Crystal	Space group	Case	Functional	Remark	Result
Fe7Ga3	C2/m, #12	-	r²SCAN+DMFT at 600 K with a fixed double counting, paramagnetic	-	paramagnet's gap by DMFT 0.0 eV; largest instantaneous local moment along one axis by DMFT 2.43 μB; paramagnet's largest lasting local moment along one axis by DMFT 2.01 μB
Y4AlSeS2	P2/m	-	r²SCAN	-	field gradient Vzz (Al) 2.92 ×10²¹ V/m²; field gradient's asymmetry (Al) 0.12; quadrupole coupling size (Al) 10.4 MHz; highest NQR line (Al) 3.10 MHz; field gradient Vzz (Se) 4.58 ×10²¹ V/m²; field gradient's asymmetry (Se) 0.23
MnV3S8	P6_3mc, #186	-	HSE06	-	computed least direct gap 0.18 eV
Pd7Zn3	P4/mmm, #123	-	LDA	-	formation energy -0.41 eV/atom
Ba2Au3Ga	Pmm2	-	r²SCAN	-	density 9.177 g/cm³; mean distance to the nearest neighbour 2.915 Å; lattice constant a 4.380 Å; lattice constant b 4.728 Å; lattice constant c 8.173 Å; mean distance from the Ba site to its 12 nearest neighbours 3.502 Å
Sc4AlSiNO8	P2_1/c, #14	-	PBEsol	-	volume 11.4 Å³/atom
VWMnCo9	R3m	-	r²SCAN	-	field gradient Vzz (Mn) -0.56 ×10²¹ V/m²; field gradient's asymmetry (Mn) 0.00; quadrupole coupling size (Mn) 4.48 MHz; highest NQR line (Mn) 1.34 MHz
MnAu4Mg3	I4/mmm, #139	-	PBEsol	-	density of states within about 0.2 eV of the Fermi level 0.342 states/eV per atom; spin polarisation near the Fermi level -13.62 %; largest spin moment on one atom 3.812 μB
Pu2RuPt3Si4	P-4m2, #115	-	r²SCAN	-	states at the Fermi level per eV per atom of its element (Pu 6d) 0.37; states at the Fermi level per eV per atom of its element (Pu 5f) 1.67; states at the Fermi level per eV per atom of its element (Ru 4d) 0.36; states at the Fermi level per eV per atom of its element (Pt 5d) 0.12; states at the Fermi level per eV per atom of its element (Si 3p) 0.18
MgRhAl3	Pnma, #62	-	r²SCAN	-	interband ε2 (3 eV) 12; interband ε2 (5 eV) 6.1
Nb2Pt3	Immm	-	r²SCAN	-	volume 16.1 Å³/atom
Sr2OTe	P4/nmm, #129	-	r²SCAN	-	formation energy -2.25 eV/atom
Ga2Al5N7	C2/m, #12	C substituting for N (next to 4 Al and 2 Ga), site fraction 1/21	HSE06	-	computed widest gap near the Fermi level 2.953 eV; computed gap between filled and empty levels 0.708 eV; net spin moment of the cell 1 μB; largest spin moment on one atom 0.270 μB
KCsMg2As2	P4mm, #99	-	LDA	-	volume 27.2 Å³/atom
MnCl4	P2/c	-	r²SCAN + spin-orbit coupling	-	magnetic anisotropy constant 0.057 MJ/m³; magnetic anisotropy energy 0.041 meV per magnetic atom; spin magnetisation 0.31 T
Cs5Ce2Cl12	C2/m, #12	-	r²SCAN+U	-	nearest neighbours (Ce–Cl) 2.75 Å; nearest neighbours (Cs–Cl) 3.35 Å
NiV3O8	C2	-	r²SCAN+U	without LO-TO splitting	highest zone-center phonon frequency 985 cm-1
ScTiCu4ZnGa	P4/mmm, #123	-	r²SCAN	-	permittivity at 633 nm (ε1) -0.09; permittivity at 633 nm (ε2) 12
CuAu-ordered InGaP2	P-4m2	holes	r²SCAN + spin-orbit coupling	-	Seebeck coefficient at 600 K (doping 1e+18 per cm³) 592 μV/K; Seebeck coefficient at 600 K (doping 1e+19 per cm³) 396 μV/K; Seebeck coefficient at 600 K (doping 1e+20 per cm³) 216 μV/K; Seebeck coefficient at 600 K (doping 1e+21 per cm³) 88 μV/K
GeSb4S7	P2_1/m, #11	antisite S on the Sb sublattice, 2e site (0.84, 0.25, 0.03)	r²SCAN+rVV10 with HSE06 band edges	-	zero phonon line (electron capture at charge +1) 0.97 eV; classical barrier to nonradiative capture (electron capture at charge +1) 0.01 eV
BaCoOS	Cmcm, #63	temp. 600 K	r²SCAN	-	lattice thermal conductivity within one 100 nm grain (a) 1.4 W/(m K); lattice thermal conductivity within one 100 nm grain (b) 1.1 W/(m K); lattice thermal conductivity within one 100 nm grain (c) 1.8 W/(m K)
Li2CdSn	F-43m, #216	electrons	HSE06 + spin-orbit coupling	-	Seebeck coefficient at 900 K (doping 1e+18 per cm³) 31 μV/K; Seebeck coefficient at 900 K (doping 1e+19 per cm³) 28 μV/K; Seebeck coefficient at 900 K (doping 1e+20 per cm³) -2 μV/K; Seebeck coefficient at 900 K (doping 1e+21 per cm³) -124 μV/K
HfRu2Zn	P4/mmm, #123	-	r²SCAN	-	states at the Fermi level 0.84 per eV per atom
C10H10Br2Cl4N2O2U	C2/m, #12	-	r²SCAN	-	r2SCAN gap without the coupling 2.79 eV